DFT results

With r²SCAN, we obtain for hexagonal Fe6Ge2P in P-62m a worst-axis ρ0λ of 17.8 ×10⁻¹⁶ Ω m² and a spin polarization P of the electric current of 41 %. Calculations on orthorhombic Ca(HF2)2 in Fddd with r²SCAN yield an E_f of -2.80 eV per atom. Calculations on TiGa7 in Fm-3m (+1% biaxial strain in the (001) plane) with HSEsol yield a computed bandgap of 0.00 eV. With r²SCAN, we obtain for a neutral Si vacancy in Y4SiSe3 in I4/mmm (Si-rich) a formation energy of 2.86 eV. With HSE, we obtain for rhombohedral Bi2GeTe4 in R-3m a computed minimum direct band gap of 1.03 eV and a computed band gap in the presence of spin-orbit coupling of 0.00 eV. Experimentally, it has a band gap of 0.19 eV (trigonal) and a band gap of 0.18 eV. With HSE, we obtain for the P self-interstitial in monoclinic Sr3Al2P4 in C2/c a charge-state transition level (+/0) referenced to the VBM of 0.57 eV, a charge-state transition level (+/0) under the CBM of 1.41 eV, a charge-state transition level (0/−) referenced to the VBM of 0.86 eV and a charge-state transition level (0/−) under the CBM of 1.11 eV. With r²SCAN, we obtain for hexagonal Zr5Si3N(0001) in P63/mcm (a half layer of Zr2N termination above Zr3Si3) a work function of 3.24 eV. With r²SCAN, we obtain for BaCuIn2Ge in I4mm a bare conduction-electron plasma energy Ep of 4.23 eV, a lowest principal unscreened plasma frequency of 2.50 eV, a lowest plasmon energy of 11.79 eV, a percentage of solar radiation absorbed by an opaque slab of 43 %, a daylight transmission at 10 nm thickness of 18 % and a spectral extent of optical hyperbolicity of 0.10 eV. With r²SCAN, we obtain for B hopping between interstitial positions in 3C-SiC (charge state +1) (remark: The lowest form's or the saddle's largest moves, in the smaller cell and then in HSE06, add up to over 0.8 Å, so HSE06's value is less sure; this method missed its lab check) an activation energy for 3D migration of 1.03 eV. Calculations on a substitutional I impurity at the Te site (site 3 of 4) in trigonal Cd2ZnSeTe2 in P3m1 (1 in 16) with PET-OMat-S (machine-learned potential) yield a ΔE_sub of 0.07 eV. With B3PW91, we obtain for the neutral Mg self-interstitial in monoclinic MgCd2Zn2O5 in Cm (30-atom cell) a computed largest Eg near the Fermi energy of 1.669 eV and a computed gap between the highest occupied and lowest unoccupied levels of 1.669 eV. Calculations on orthorhombic Ag2HgGeTe2Se2 in Fmm2 with r²SCAN+rVV10 yield a Se 4p PDOS at EF (states/eV/Se atom) of 0.005.